Computed values

AgScHfS$_4$ [Imma, no. 74] by HSE06 + spin-orbit coupling -> thermopower S (undoped, a direction, 900 K) -186 μV K⁻¹, Seebeck tensor component S$_{bb}$ at 900 K without doping -324 μV K⁻¹, Seebeck tensor component S$_{cc}$ at 900 K without doping 180 μV K⁻¹
AgGaSnSe$_4$ [I$\bar{4}$, no. 82] by r2SCAN+rVV10 -> mean atomic volume 27 A^3/atom
LiHgBr$_3$ [C2/m, no. 12] by optB88-vdW -> lowest zone-center optical phonon frequency (negative if imaginary) 13.45 cm-1
Mn2IrGe [P4/mmm] by r2SCAN + spin-orbit coupling -> magnetic anisotropy energy density 4.24 MJ/m³, magnetic anisotropy energy (MAE) 0.74 meV per magnetic atom
Sn$_2$TeS$_6$ [P$\bar{3}$1m, no. 162], atomically thin sheet, 1 layer by PET-OMat-S+D3(BJ) (machine-learned potential) -> cleavage energy E$_{cl}$ 0.3 J/m²
Sr$_2$CaIrO$_6$ [P2$_1$/c, no. 14], at 600 K by DFT (r2SCAN) -> heat-carrier mean free path (median) 13 nm, median v$_g$ of heat-carrying phonons 2.9 km s⁻¹, median lifetime of the phonons responsible for heat conduction 4.6 ps
Ruddlesden–Popper K$_2$La$_2$Ti$_3$O$_{10}$, free carriers (electrons) by HSE06 + spin-orbit coupling -> peak τ-scaled power factor σS²/τ at 300 K 3.9 ×10¹⁰ W/(m K² s), peak τ-scaled power factor σS²/τ at 600 K 7.5 ×10¹⁰ W/(m K² s), peak τ-scaled power factor σS²/τ at 900 K 11 ×10¹⁰ W/(m K² s)
Ba$_2$GaSnS$_5$ [Cmc2$_1$, no. 36] by r2SCAN+rVV10 -> ρλ product along the least favorable axis 86.6 ×10⁻¹⁶ Ω m²
TaFe$_4$Sn [F$\bar{4}$3m, no. 216] by DFT (r2SCAN) -> interband imaginary permittivity ε″ at 0.5 eV 48, interband imaginary permittivity ε″ at 0.75 eV 44, interband imaginary permittivity ε″ at 1 eV 59, interband imaginary permittivity ε″ at 1.25 eV 51, interband imaginary permittivity ε″ at 1.5 eV 40, interband imaginary permittivity ε″ at 2 eV 28
GaN, Fe$_\text{Ga}$-Ge$_\text{Ga}$ complex by hybrid DFT (HSE06) -> (0/1+) thermodynamic transition level above the valence band edge 2.22 eV, (0/1+) thermodynamic transition level below the conduction band edge 0.98 eV
BaCdO$_2$ [Pnma, no. 62] by DFT (r2SCAN) -> Frohlich constant for electrons 1.48, electron polaron stabilization energy 78 meV, electron polaron effective mass 0.43 mₑ, hole polaron coupling constant (Froehlich alpha) 3.79, hole-polaron binding energy E$_b$ 207 meV
monoclinic Cu2SiS3 [Cc] by DFT (r2SCAN) -> Frohlich constant for electrons 0.216, electron polaron stabilization energy 11 meV, electron polaron effective mass 0.30 mₑ, mean longitudinal optical phonon energy 49 meV
C5H6AgClN4O6 [P-1] by r2SCAN+rVV10 -> E above hull 538 meV/atom, E$_{coh}$ 4.31 eV per atom, ρ 2.51 g/cm³
LuRhIn$_5$ [P4/mmm, no. 123] by DFT (r2SCAN) -> n(Lu 5d) per atom summed over filled states 2.5, Lu 5d-band center vs. E$_F$ (occupied states) -2.66 eV, n(Lu 4f) per atom summed over filled states 14, Lu 4f-band center vs. E$_F$ (occupied states) -5.61 eV, n(Rh 4d) per atom summed over filled states 8.5, Rh 4d-band center vs. E$_F$ (occupied states) -2.59 eV
MgHg$_2$Cd$_2$Se$_5$ [I$\bar{4}$m2, no. 119], V$_\text{Se}$, site 2c at 0 0.5 0.25, in the growth that favours it most by r2SCAN+rVV10 with HSE06 band edges -> defect formation enthalpy with the Fermi energy at midgap 0.76 eV
K$_2$LiAlH$_6$ [R$\bar{3}$m, no. 166], Li$_\text{Al}$, site 3a at 0 0 0 by r2SCAN with HSE06 band edges (remark: further charges may be stable) -> (2−/0) thermodynamic transition level above the valence band edge 2.47 eV, (2−/0) thermodynamic transition level below the conduction band edge 1.22 eV